Within r2SCAN meta-GGA, Ba2SrCu3O6 in C2/m, no. 12 (biaxially strained by +1.6% in the (100) plane) is found to have a lowest optical phonon frequency at Γ (imaginary shown as negative) of 104.3 1/cm.
La3FeInS7 in P63 was studied in r2SCAN meta-GGA, where its phonon contribution to the Helmholtz free energy (T = 50 K) equals 32 meV/atom, its phonon contribution to the Helmholtz free energy (T = 100 K) equals 28 meV/atom, its phonon contribution to the Helmholtz free energy (T = 200 K) equals 8 meV/atom, its phonon contribution to the Helmholtz free energy (T = 298 K) equals -22 meV/atom, its phonon contribution to the Helmholtz free energy (T = 600 K) equals -156 meV/atom and its phonon contribution to the Helmholtz free energy (T = 1000 K) equals -394 meV/atom.
Rb3Dy2ErO6 in C2/m was studied in r2SCAN meta-GGA, where its average Bader volume of Rb equals 22.7 Å3, its average Bader volume of Dy equals 13.9 Å3, its average Bader volume of Er equals 13.1 Å3 and its average Bader volume of O equals 15.6 Å3.
CrAg5P in P4/mmm, no. 123 was studied in MACE-MPA-0 (machine-learned potential) (remark: not the ground state), where its stiffness matrix element C44 equals 28.94 GPa, its ν (Hill average) equals 0.348, its polycrystalline P-wave velocity equals 3.712 km/s, its speed of sound (shear waves, polycrystal) equals 1.791 km/s and its Debye temperature Θ_D from the average sound velocity equals 227.2 K.
Within r2SCAN+rVV10, the Cd_Mg + Mg_Cd antisite pair in ordered Mg0.25Cd0.75Te in I-42m, no. 121 (charge: 0) is found to have an E_f (close antisite pair) of -0.01 eV.
Within PBEsol+DMFT, substitutional Pb on the In site in InFeF3 in Pm-3m, no. 221 (site fraction 1/8) is found to have a maximum PM-phase persistent d-shell moment of 3.918 μ_B and a largest unscreened (instantaneous) d-shell local moment of 3.929 μ_B.
a-Hf26.7Sr8.9Zr3.1O47.2N14.1 was studied in r2SCAN+rVV10 (remark: a learned potential made the glass), where its mass per unit volume equals 8.015 g cm⁻³, its Young's modulus of elasticity equals 115.801 GPa, its mean cation coordination number equals 6.126, its average nearest-neighbor bond length equals 2.247 angstrom and its E_form equals -3.150 eV atom⁻¹.
A vacancy on the O site in a-GeO2 (average over sites, Fermi level at the valence band maximum, referenced to the O2 molecule) was studied in r2SCAN meta-GGA (remark: the same calculation in HSE06 failed its lab check; a learned potential made the glass), where its E_form for charge state +2 equals -0.36 eV, its E_form for charge state +1 equals 1.59 eV, its E_form for charge state 0 equals 2.98 eV, its E_form for charge state -1 equals 7.25 eV and its E_form for charge state -2 equals 11.15 eV.